We ran r2SCAN+rVV10 on BiIn2S4 [#126] (T/K = 300) and found that its single-grain lattice thermal conductivity κl (a axis, 100 nm grain) is 1.3 W m⁻¹ K⁻¹, its κL along b in a single 100 nm grain is 1.3 W m⁻¹ K⁻¹ and its lattice thermal conductivity κL of an individual 100 nm crystallite along the c axis is 2.1 W m⁻¹ K⁻¹.
When β-GaSe [P63/mmc] (at 600 K) is calculated with r2SCAN+rVV10, the single-grain lattice thermal conductivity κl (a axis, 100 nm grain) is 6.9 W m⁻¹ K⁻¹, the κL along b in a single 100 nm grain is 6.9 W m⁻¹ K⁻¹ and the lattice thermal conductivity κL of an individual 100 nm crystallite along the c axis is 0.51 W m⁻¹ K⁻¹.
We ran r2SCAN on Cu2MgSiSe4 [I-42m] (at 600 K) and found that its single-grain lattice thermal conductivity κl (a axis, 100 nm grain) is 1.4 W m⁻¹ K⁻¹, its κL along b in a single 100 nm grain is 1.4 W m⁻¹ K⁻¹ and its lattice thermal conductivity κL of an individual 100 nm crystallite along the c axis is 1.1 W m⁻¹ K⁻¹.
When CrSeS [#186] (T/K = 300) is calculated with r2SCAN+rVV10, the single-grain lattice thermal conductivity κl (a axis, 100 nm grain) is 21 W m⁻¹ K⁻¹, the κL along b in a single 100 nm grain is 21 W m⁻¹ K⁻¹ and the lattice thermal conductivity κL of an individual 100 nm crystallite along the c axis is 0.98 W m⁻¹ K⁻¹.
We ran r2SCAN on Ca2InTaO6 [P21/c] (at 300 K) and found that its single-grain lattice thermal conductivity κl (a axis, 100 nm grain) is 3.6 W m⁻¹ K⁻¹, its κL along b in a single 100 nm grain is 3.4 W m⁻¹ K⁻¹ and its lattice thermal conductivity κL of an individual 100 nm crystallite along the c axis is 3.7 W m⁻¹ K⁻¹.
We ran r2SCAN on Ga4B6O15 [#146] (T/K = 300) and found that its single-grain lattice thermal conductivity κl (a axis, 100 nm grain) is 3.0 W m⁻¹ K⁻¹, its κL along b in a single 100 nm grain is 3.0 W m⁻¹ K⁻¹ and its lattice thermal conductivity κL of an individual 100 nm crystallite along the c axis is 7.0 W m⁻¹ K⁻¹.
When BaY2MgO5 [#71] (T/K = 300) is calculated with r2SCAN, the single-grain lattice thermal conductivity κl (a axis, 100 nm grain) is 4.0 W m⁻¹ K⁻¹, the κL along b in a single 100 nm grain is 3.2 W m⁻¹ K⁻¹ and the lattice thermal conductivity κL of an individual 100 nm crystallite along the c axis is 2.5 W m⁻¹ K⁻¹.
When Ba3Sr2Si2N6 [#15] (T/K = 600) is calculated with r2SCAN, the single-grain lattice thermal conductivity κl (a axis, 100 nm grain) is 1.2 W m⁻¹ K⁻¹, the κL along b in a single 100 nm grain is 0.99 W m⁻¹ K⁻¹ and the lattice thermal conductivity κL of an individual 100 nm crystallite along the c axis is 1.1 W m⁻¹ K⁻¹.